monoclinic zinc metasilicate pyroxene (ZnSiO3) by DFT-r2SCAN → static bulk modulus 69 GPa, isobaric heat capacity at 300 K 85.0 J/(mol K), specific heat capacity at 300 K 0.603 J/g·K [experiment: bulk modulus = 75 GPa (clinopyroxene HT-C2/c), heat capacity = 84.8 J/(mol K) (monoclinic, 298 K)]
tribarium silicate (Ba3SiO5) in I4/mcm by DFT-r2SCAN → static bulk modulus 83 GPa, bulk modulus (0 K) 81 GPa, bulk modulus (300 K) 77 GPa, isobaric heat capacity at 300 K 187.2 J/(mol K), specific heat capacity at 300 K 0.361 J/g·K
BaAgSeF in P4/nmm by DFT-r2SCAN → static bulk modulus 52 GPa, bulk modulus (0 K) 51 GPa, bulk modulus (300 K) 48 GPa, isobaric heat capacity at 300 K 99.2 J/(mol K), specific heat capacity at 300 K 0.290 J/g·K
alpha-molybdenum(VI) oxide (MoO3) by r2SCAN+rVV10 → static bulk modulus 41 GPa, isobaric heat capacity at 300 K 72.8 J/(mol K), specific heat capacity at 300 K 0.506 J/g·K [experiment: heat capacity = 77.14 J/(mol K) (273 K)]
Bi2(SO4)3 in C2/c by DFT-r2SCAN → static bulk modulus 38 GPa, isobaric heat capacity at 300 K 284 J/(mol K), specific heat capacity at 300 K 0.401 J/g·K
Ag3PSe4 in Pmn21 by DFT-r2SCAN → static bulk modulus 41 GPa, bulk modulus (0 K) 40 GPa, bulk modulus (300 K) 36 GPa, isobaric heat capacity at 300 K 195.2 J/(mol K), specific heat capacity at 300 K 0.292 J/g·K
SnNiF6 in R-3 by r2SCAN+U → static bulk modulus 26 GPa, bulk modulus (0 K) 23 GPa, bulk modulus (300 K) 20 GPa, isobaric heat capacity at 300 K 167.2 J/(mol K), specific heat capacity at 300 K 0.575 J/g·K